When Tl7Bi5 (space group Cm) is calculated with r²SCAN+rVV10, the direction-averaged CLTE at 300 K (full QHA with r2SCAN) is 27.4 10⁻⁶/K, the r²SCAN fraction of the positive part of CTE(300 K) compensated by modes with γ_i < 0 is 4 % and the adiabatic temperature change with pressure dT_ad/dP (300 K, r2SCAN with dispersion) is 14.3 K/GPa.